Calculated properties

| compound | space group | case | functional | remark | substitution energy [eV] |
|---|---|---|---|---|---|
| Nb3Mo3CN5 | P3m1 | Si substituting for C, 1 in 4 | r²SCAN+D3(BJ)-ATM+SOC | doubtful: it includes the strain energy of another functional's geometry | 4.1 |